{"compound": "Hf2Ti3Ge4", "space_group": "P2_1/c", "method": "r2SCAN+rVV10", "volume of the conventional unit cell [Å³]": 299.3, "number of atoms in the cell": 18, "volume per atom [Å³]": 16.63}
{"compound": "Zn4STe3", "space_group": "Pmm2", "method": "r2SCAN+D3(BJ)-ATM", "unit cell volume [Å³]": 206.1, "number of atoms in the cell": 8, "volume per atom [Å³]": 25.76}
{"compound": "Pb3AsPO8", "space_group": "R3m", "method": "PET-OMat-S (machine-learned potential)", "volume of the conventional unit cell (hexagonal axes, 39 atoms) [Å³]": 572.5, "volume per atom [Å³]": 14.68}
{"compound": "TlLu(CO3)2", "space_group": "P2_1/m", "method": "PBE0", "cell volume V [Å³]": 305.0, "number of atoms in the cell": 20, "volume per atom [Å³]": 15.25}
{"compound": "SrSnMoO6", "space_group": "P312", "method": "SevenNet-0 (machine-learned potential)", "unit cell volume [Å³]": 135.2, "number of atoms in the cell": 9, "volume per atom [Å³]": 15.02}
{"compound": "CaMn2NbO6", "space_group": "P1", "method": "PBEsol", "conventional cell volume (Z = 1) [Å³]": 115.1}
{"compound": "Cs2BaSrTe2F2", "space_group": "P4mm", "method": "r2SCAN", "cell volume [Å³]": 265.7, "number of atoms in the cell": 8, "volume per atom [Å³]": 33.21}
{"compound": "HfZrTiN3", "space_group": "C2", "method": "PBEsol", "unit-cell volume (12 atoms) [Å³]": 131.0}